DFT results

* Ni2In-type BaH2: r²SCAN energy above hull 20 meV/atom, cohesive energy 2.85 eV/atom, density 4.52 g/cm³; vs experiment: BaH2 (distorted PbCl2 type, Pnma): density 4.15 g/cm³
* Cs6AgCl5 (space group No. 12): r2SCAN+rVV10 energy above hull 80 meV/atom, cohesive energy 3.07 eV/atom, density 3.49 g/cm³
* In5Br4Cl (space group No. 166): r2SCAN+rVV10 energy above hull 80 meV/atom, cohesive energy 2.76 eV/atom, density 4.49 g/cm³
* CuZnF4 (space group No. 65): r²SCAN energy above hull 24 meV/atom, cohesive energy 3.67 eV/atom, density 5.02 g/cm³
* RbCeAuTe3 (space group No. 63): r2SCAN+rVV10 energy above hull 11 meV/atom, cohesive energy 3.88 eV/atom, density 6.65 g/cm³, formation energy with spin-orbit coupling -1.127 eV/atom
* NaTlBr4 (space group No. 63): r2SCAN+rVV10 energy above hull 25 meV/atom, cohesive energy 2.53 eV/atom, density 4.64 g/cm³, formation energy with spin-orbit coupling -0.952 eV/atom
* Na2CeVO4 (space group P2/m): r2SCAN+U energy above hull 108 meV/atom, density 4.88 g/cm³
* Li2UF5 (space group No. 59): r2SCAN+U energy above hull 82 meV/atom, density 5.68 g/cm³
* C8H13N3O5 (space group No. 4): r2SCAN+rVV10 energy above hull 217 meV/atom, cohesive energy 4.58 eV/atom, density 1.58 g/cm³
* CaCoSi2O6 (space group C2/c): r2SCAN+U energy above hull 0.0 meV/atom, density 3.75 g/cm³
* LiMgInMo3O12 (space group No. 2): r²SCAN energy above hull 0.0 meV/atom, cohesive energy 5.40 eV/atom, density 3.90 g/cm³
* Ba2Eu2ZnPtO8 (space group Pnma): r²SCAN energy above hull 0.0 meV/atom, cohesive energy 5.16 eV/atom, density 7.99 g/cm³, formation energy with spin-orbit coupling -2.436 eV/atom
* RbCaSbCl6 (space group No. 149): r2SCAN+rVV10 energy above hull 42 meV/atom, cohesive energy 3.44 eV/atom, density 2.60 g/cm³, formation energy with spin-orbit coupling -1.915 eV/atom
* RaAm2Si2S8 (space group No. 9): r2SCAN+rVV10 energy above hull 18 meV/atom, cohesive energy 4.70 eV/atom, density 5.31 g/cm³, formation energy with spin-orbit coupling -1.550 eV/atom
* Ba2Fe2AlF11 (space group No. 145): r2SCAN+U energy above hull 27 meV/atom, density 4.67 g/cm³
* Tl2TcCl4F2 (space group No. 12): r2SCAN+rVV10 energy above hull 30 meV/atom, cohesive energy 3.62 eV/atom, density 5.63 g/cm³, formation energy with spin-orbit coupling -1.534 eV/atom